Rb₂Se₅ [P2₁2₁2₁, No. 19]
functional: r²SCAN+rVV10
11 component of the elastic stiffness tensor in Voigt notation: 27.9 GPa
12 component of the elastic stiffness tensor in Voigt notation: 10.1 GPa
13 component of the elastic stiffness tensor in Voigt notation: 8.5 GPa
22 component of the elastic stiffness tensor in Voigt notation: 33.5 GPa
23 component of the elastic stiffness tensor in Voigt notation: 9.5 GPa
33 component of the elastic stiffness tensor in Voigt notation: 27.2 GPa

octalithium stannate (Li₈SnO₆) [R3̄, No. 148]
functional: DFT (r2SCAN)
electronic dielectric constant: 3.06
lattice contribution to the static dielectric constant: 7.68
refractive index (RI): 1.75
linear birefringence: 0.020
sub-bandgap reflectance: 0.074
α_el: 12.7 Å³ per formula unit

Ba₂SrMgS₄ [P2/m, No. 10]
functional: DFT-PBEsol
effective mass of electrons: 0.43 m_e

orthorhombic Ba2SiO4 [Pnma], Ni on Si's site
functional: r²SCAN with HSE06 band edges
double donor level (2+/+) below E_c: 6.13 eV
donor level (+/0) above E_v: 1.20 eV
donor level (+/0) below E_c: 5.22 eV
acceptor level (0/-) above E_v: 2.19 eV
acceptor level (0/-) below E_c: 4.23 eV

Ni₃Pt₂Al₄ [C2/m, No. 12]
functional: DFT (r2SCAN)
calculated band gap: 0.00 eV

C₅H₅FIN [P2₁/m, No. 11]
functional: mBJ
remark: doubtful
effective mass of electrons: 2.91 m_e

VMn₂Pd₅ [Pbam, No. 55]
functional: DFT (r2SCAN)
saturation magnetization: 0.64 T
spin polarization at E_F: -60 %

Ba₆O₅ [P4/mmm, No. 123]
functional: optB86b-vdW
density ρ: 5.89 g/cc
E_hull (compound itself excluded from the hull): 41 meV per atom
DOS(E_F): 0.34 per eV per atom

LaW₂Ge₂C [P4/mmm, No. 123]
functional: r²SCAN+SOC
V/N: 17.0 Å^3/atom

La₃BeTiS₇ [P6₃, No. 173]
functional: DFT (r2SCAN)
energy above the convex hull: 33 meV per atom
E_coh: 5.50 eV per atom
density ρ: 4.30 g/cc

Au₅InGa [P4/mmm, No. 123]
functional: DFT (r2SCAN)
calculated band gap with SOC: 0.00 eV

half-Heusler yttrium palladium bismuthide [F4̄3m, No. 216]
functional: DFT (r2SCAN)
Y 4d electron count per atom (filled states): 2.0
DOS-weighted average of E − E_VBM over occupied Y 4d states: -2.83 eV
Pd 4d electron count per atom (filled states): 9.3
DOS-weighted average of E − E_VBM over occupied Pd 4d states: -3.80 eV
Bi 6s electron count per atom (filled states): 1.6
DOS-weighted average of E − E_VBM over occupied Bi 6s states: -11.63 eV

TlGdCu2F8 [I422]
functional: r²SCAN shifted to the HSE06 gap
RI at 589 nm (polarization ⊥ c): 1.64
index of refraction for c-polarized light (589 nm): 1.66

Ta₂RuSi₂ [P4/mbm, No. 127]
functional: DFT (r2SCAN)
plasma frequency ω_p: 1.26 eV
root mean square (RMS) electron velocity on the Fermi surface: 2.63 ×10⁵ m/s
resistivity–mean free path product (ρλ): 85.8 ×10⁻¹⁶ Ω m²
plasma frequency along the direction where it is lowest: 1.26 eV
ω_p,max: 1.28 eV
product of bulk resistivity and mean free path (ρ_0λ) along the optimal axis: 78.1 ×10⁻¹⁶ Ω m²

SrCu₂TiS₄ [I222, No. 23]
functional: DFT (r2SCAN)
ΔE(VB1–VB2): 1.51 eV

Ba3B2N4 [P212121]
functional: DFT (r2SCAN)
ΔE(VB1–VB2): 0.00 eV

BaSbO₃ [C2/m, No. 12]
functional: DFT-PBEsol
V/N: 15.1 Å^3/atom

TaCr₇ [I4/mmm, No. 139], pressure: 6 GPa
functional: MACE-MPA-0 (machine-learned potential)
elastic constant C44: 71.87 GPa
VRH Poisson's ratio: 0.319
aggregate compressional wave velocity V_P: 6.266 km s⁻¹
speed of sound (shear waves, polycrystal): 3.232 km s⁻¹
elastic Debye temperature θ_D: 465.6 K

Nd₂NiSn(0 1 0) slab [Cmcm, No. 63]
functional: RPBE
remark: relaxed again to a volume 10% larger than its try's
ΔE_N (RPBE): -0.82 eV

Sr₂Rh₃Ir₂B₄ [Fmmm, No. 69]
functional: DFT (r2SCAN)
shortest Ir–B distance: 2.12 Å
shortest Rh–B distance: 2.20 Å
shortest Sr–B distance: 3.05 Å

Cs₂ZrI₅Br [I4mm, No. 107]
functional: r²SCAN+rVV10
Bader volume averaged over Cs sites: 40.0 Å^3
Bader volume averaged over Zr sites: 13.8 Å^3
Bader volume averaged over I sites: 48.9 Å^3
Bader volume averaged over Br sites: 41.2 Å^3

NaPdInF₆ [P3̄1c, No. 163]
functional: DFT (r2SCAN)
palladium site moment: 1.43 Bohr magnetons
fluorine site moment: 0.07 Bohr magnetons

Cu₂ZnSiTe₃S [Cm, No. 8], T = 300 K
functional: DFT (r2SCAN)
wavenumber below which vibrational modes carry 50% of the heat current: 35 1/cm
wavenumber below which vibrational modes carry 90% of the heat current: 64 1/cm

PbZnSbF [P4/nmm, No. 129]
functional: SevenNet-0 (machine-learned potential)
E_f: -0.87 eV per atom

TaCoNiRh [Pmmm]
functional: DFT (r2SCAN)
V_zz(Ta): 2.86 ×10²¹ V/m²
η of the EFG at Ta: 0.23
magnitude of e²qQ/h at the Ta site: 219 MHz
highest zero-field quadrupole resonance frequency of the Ta nuclei: 46.8 MHz
V_zz(Co): 3.44 ×10²¹ V/m²
η of the EFG at Co: 0.63

Ag₄Au₂TaNbS₈ [P4̄m2, No. 115]
functional: DFT-PBEsol
average high-frequency dielectric constant: 5.837
isotropically averaged refractive index n(λ → ∞): 2.416

ZnAlON [Pmc2₁, No. 26]
functional: DFT (r2SCAN)
remark: signs depend on the cell's orientation
linear electrooptic coefficient r13 (electronic only): 1.31 pm/V
linear electrooptic coefficient r51 (electronic only): 1.30 pm/V
linear electrooptic coefficient r23 (electronic only): -0.15 pm/V
linear electrooptic coefficient r33 (electronic only): 0.12 pm/V
linear electrooptic coefficient r42 (electronic only): -0.15 pm/V

MgNiPd6 [P4/mmm]
functional: DFT (r2SCAN)
saturation magnetization: 0.22 T

Ag₃Mg₂(PO₄)₃ [C2/c, No. 15]
functional: DFT (r2SCAN)
V_zz(Mg): -0.86 ×10²¹ V/m²
η of the EFG at Mg: 0.24
magnitude of e²qQ/h at the Mg site: 4.14 MHz
highest zero-field quadrupole resonance frequency of the Mg nuclei: 1.23 MHz

BaAg2SnSe4 [I222]
functional: r²SCAN+rVV10
Sn 5p electron count per atom (filled states): 2.1
Se 4p electron count per atom (filled states): 4.8
DOS-weighted average of E − E_VBM over occupied Se 4p states: -3.43 eV

Ni(001)/monazite-type LaPO₄(001)
functional: r²SCAN+rVV10
remark: this method failed a lab check: a work of adhesion's change between two substrates
ideal work of separation (W_sep): 1.10 J m-2
min(W_sep, 2γ_metal): 1.10 J m-2
contact angle: 129 °

Na₂CuO₂ [Cmc2₁, No. 36]
functional: r²SCAN+U
shear modulus μ: 28 GPa
Young's modulus: 76 GPa